Calculated properties

Within r2SCAN0, ScNb2O6 [P21/c] is found to have a calculated E_gap of 1.8 eV.

Within HSE06, TiTcO4 [P-421m] is found to have a calculated E_gap of 2.2 eV.

Within r2SCAN, tetragonal La2Rh4GaP3 [P-4m2, #115] is found to have a calculated E_gap of 0.0 eV.

trigonal Mg2Al2Se3S2 [P-3m1, #164] was studied in HSE06, where its calculated E_gap equals 2.4 eV.

Within HSE06, monoclinic Tl2AgPu3O12 [C2/m, #12] is found to have a calculated E_gap of 1.8 eV.

Within PBEsol, cubic silicon ditelluride [Pa-3, #205] (+1.6% uniaxial strain along [111], other dimensions held) is found to have a calculated E_gap of 0.0 eV.

orthorhombic Hf2IrPdSi2 [Pmc21, #26] (1 + 1 superlattice) was studied in HSE06, where its calculated E_gap equals 0.0 eV.

Within r2SCAN, trigonal Tl3Y(PO4)2 [P-3m1, #164] is found to have a calculated E_gap of 4.0 eV.

zinc-blende magnesium selenide was studied in PBEsol, where its calculated E_gap equals 2.5 eV. Experimentally, it has a band gap of 4.0 eV (zincblende).

Within r2SCAN, tetragonal Ir8Ge [I4/mmm, #139] (+3% biaxial strain in the (110) plane, other dimensions held) is found to have a calculated E_gap of 0.0 eV.

Within r2SCAN, tetragonal YZrN2 [P4/mmm, #123] is found to have a calculated E_gap of 0.0 eV.

Within HSE06, orthorhombic CsP7 [Pbcm, #57] is found to have a calculated E_gap of 1.9 eV.

monoclinic Na2MgSi5O12 [P2/c, #13] was studied in HSE06, where its calculated E_gap equals 7.0 eV.

Within r2SCAN, TlSc3N2 [P63/mmc] is found to have a calculated E_gap of 0.0 eV.

Within MS-PBEl, tetragonal TaFeNiGa [I-4m2, #119] is found to have a calculated E_gap of 0.0 eV.

orthorhombic Rb2Zn2ThSeS4 [Cmcm, #63] (start: r²SCAN) was studied in GW (G0W0@r2SCAN), where its calculated E_gap equals 2.9 eV.